DFT results

Compound & Space group & observed & Theory & Remark & Energy of formation [eV per atom] \\
\hline
Cs3Bi3S3TeSe2 & Cm & - & PBEsol & - & -0.8 \\
Zn2SnO3(CO3) & C2/m & - & r2SCAN+rVV10 & - & -1.6 \\
ordered In0.25Ga0.75P0.75Sb0.25 & P3m1 & - & SOGGA & - & -0.2 \\
CaLa3Ni8 & R3m & - & r2SCAN & - & -0.2 \\
Ca2P2O7 & C2/m & Ca2P2O7 (beta, P41): formation enthalpy -3338.8 kJ/mol (298 K) & MACE-MPA-0 (machine-learned potential) & - & -2.9 \\
Ti3Si2O & C2/m & - & r2SCAN & - & -1.1 \\
Ba2CuMgFe2F14 & C2/c & - & r2SCAN+U & - & -3.2 \\
Mo2Si & I4/mcm & - & r2SCAN & - & -0.3 \\
AgAlSiTe4 & I-4 & - & PBEsol & - & -0.2 \\
FePt3Ni3 & R3m & - & PBEsol & - & 0.0 \\
Sr2Pd2Ga & Fdd2 & - & r2SCAN & - & -0.7 \\
GaZr2AsTeS & P-4m2 & - & r2SCAN & - & -1.2 \\
NiCu3Al & I4mm & - & WC & doubtful: it includes the strain energy of another functional's geometry & -0.1 \\
AgZnTaO4 & I-4 & - & MS-B86bl & - & -1.6 \\
Ca4GeO6 & R-3c & - & r2SCAN & - & -2.9 \\
Ag4CuIn & Amm2 & - & r2SCAN & - & 0.1 \\
Gd2WO6 & P2/c & Gd2WO6 (C2/c): formation enthalpy -2824 kJ/mol, or -3.252 eV/atom & r2SCAN & - & -3.2 \\
Sr12Pb4Po3Te13 & R-3m & - & r2SCAN+rVV10 & - & -1.6 \\
CaAg2As2 & I4/mmm & - & MACE-MPA-0 (machine-learned potential) & - & -0.4 \\
Ba2SrBi2 & P-3m1 & - & r2SCAN+rVV10 & - & -1.1 \\
Y2CoSnO6 & P21/c & - & r2SCAN+U+rVV10 & - & -2.8 \\
TiTaInC & P-6m2 & - & r2SCAN & - & -0.7 \\
Au2ZrSn & I4/mmm & - & r2SCAN & - & -0.4 \\
Li2UF5 & Pmmn & - & r2SCAN+U & - & -3.5 \\
C12H8CoN4 & C2/c & - & r2SCAN+rVV10 & - & 0.1 \\
layered LiVO2 & R-3m & - & revPBE+D3 & - & -2.3 \\
ordered ScMg0.25Zn0.75Sn & Imm2 & - & PET-OMAD-S (machine-learned potential) & - & -0.5 \\
PbNb6O16 & Amm2 & - & r2SCAN & - & -2.8 \\
LaCo2C2 & I4/mmm & - & r2SCAN & - & -0.1 \\
Zr2Ti2C3 & C2/m & - & LDA & doubtful: it includes the strain energy of another functional's geometry & -0.9 \\
La21Mn8C12Bi7 & Fm-3m & - & r2SCAN & - & -0.6 \\
WPBi & I4/mmm & - & r2SCAN & doubtful: it includes the strain energy of another functional's geometry & 0.0 \\